formula; symmetry; system; functional; remark; result
Ba₂SrSeO₆; Fm3̄m; K replacing Ba (K_Ba), under the most favorable growth conditions for the defect; r2SCAN with HSE06 band edges; further charges may be stable; "formation energy with Fermi level at valence band top (charge +1) 1.93 eV; formation energy with Fermi level at valence band top (charge 0) 1.72 eV; formation energy with Fermi level at valence band top (charge -1) 2.57 eV"
Cu₂BeSnS₄; I4̄2m; vacant Cu site (Vac_Cu), under the most favorable growth conditions for the defect; r2SCAN with HSE06 band edges; -; "formation energy with Fermi level at valence band top (charge 0) 0.98 eV; formation energy with Fermi level at valence band top (charge -1) 1.06 eV"
TiS₃; P2₁/m; O replacing S (O_S), 2e site at (0.74, 0.25, 0.45), most favorable growth conditions for the defect; r2SCAN+rVV10 with HSE06 band edges; -; formation energy with Fermi level at valence band top (charge 0) 1.28 eV
trigonal K₂GeF₆; -; Ba replacing K (Ba_K), under the most favorable growth conditions for the defect; r2SCAN with HSE06 band edges; -; "formation energy with Fermi level at valence band top (charge +1) -5.29 eV; formation energy with Fermi level at valence band top (charge -1) 8.89 eV"
Bi₂Ti₂O₇; C2/m; N replacing O (N_O), 4i site at (0.39, 0, 0.77), under the growth conditions most favorable for the defect; r2SCAN with HSE06 band edges; further charges may be stable; "formation energy with Fermi level at valence band top (charge +3) 1.56 eV; formation energy with Fermi level at valence band top (charge +2) 2.49 eV; formation energy with Fermi level at valence band top (charge +1) 2.97 eV; formation energy with Fermi level at valence band top (charge 0) 3.55 eV; formation energy with Fermi level at valence band top (charge -1) 4.45 eV"
β-Ga2O3; C2/m; Se on O's site, site 4i at 0.16 0 0.61, in the growth that favours it most; r2SCAN with HSE06 band edges; further charges may be stable; "formation energy with Fermi level at valence band top (charge +4) -3.38 eV; formation energy with Fermi level at valence band top (charge +3) -2.00 eV; formation energy with Fermi level at valence band top (charge 0) 2.21 eV"
AlPS₄; P4̄2c; S antisite on the Al site (S_Al), under the most favorable growth conditions for the defect; r2SCAN+rVV10 with HSE06 band edges; -; "formation energy with Fermi level at valence band top (charge +1) 0.90 eV; formation energy with Fermi level at valence band top (charge 0) 1.43 eV; formation energy with Fermi level at valence band top (charge -1) 2.93 eV"
SrTe3O8; P42/m; Te vacancy, site 4j at 0.44 0.22 0, in the growth that favours it most; r2SCAN with HSE06 band edges; further charges may be stable; "formation energy with Fermi level at valence band top (charge -1) 7.22 eV; formation energy with Fermi level at valence band top (charge -2) 8.36 eV; formation energy with Fermi level at valence band top (charge -3) 10.04 eV; formation energy with Fermi level at valence band top (charge -4) 11.83 eV"